Ba₃LaO₄ in C2/m was studied in r²SCAN, where its energy of formation equals -2.9 eV/atom.